{"compound": "NiAs-type BiPt", "space_group": "P63/mmc", "method": "PBE", "unit cell volume (4 atoms) [Å³]": 94.65}
{"compound": "tetragonal Ba2CuO4", "space_group": "No. 139", "method": "vdW-DF3-opt2", "unit cell volume [Å³]": 208.5, "number of atoms in the cell": 14, "volume per atom [Å³]": 14.89}
{"compound": "rhombohedral Bi3AsSe6", "space_group": "No. 160", "method": "r2SCAN+D3(BJ)", "unit cell volume (hexagonal axes) [Å³]": 821.2, "number of atoms in the cell": 30, "volume per atom [Å³]": 27.37}
{"compound": "Ag6MgBr8", "space_group": "Fm-3m", "method": "r2SCAN+rVV10", "unit cell volume (Z = 4) [Å³]": 1491}
{"compound": "tetragonal KLiSe", "space_group": "No. 129", "method": "PBE", "unit cell volume (6 atoms) [Å³]": 150.2}
{"compound": "Zr2TiN4", "space_group": "Amm2", "method": "r2SCAN", "unit cell volume [Å³]": 317.2, "number of formula units Z": 4}
{"compound": "orthorhombic Fe3Ga", "space_group": "No. 63", "method": "PET-OMat-S (machine-learned potential)", "unit cell volume (16 atoms) [Å³]": 194.7}
{"compound": "orthorhombic HgSnBiSb", "space_group": "No. 24", "method": "LDA", "unit cell volume [Å³]": 555.6, "number of atoms in the cell": 16}
{"compound": "tetragonal NbMo2Al", "space_group": "No. 123", "method": "r2SCAN", "unit cell volume [Å³]": 64.48, "number of formula units Z": 1}
{"compound": "monoclinic CoVO4", "space_group": "No. 13", "method": "r2SCAN+U", "unit cell volume (Z = 2) [Å³]": 108.2, "volume per atom [Å³]": 9.020}
{"compound": "triclinic NH4AgMoSe4", "space_group": "No. 1", "method": "r2SCAN+rVV10", "unit cell volume (Z = 1) [Å³]": 197.7}
{"compound": "monoclinic scandium niobate", "space_group": "No. 15", "method": "PBEsol", "unit cell volume [Å³]": 259.4, "number of formula units Z": 4}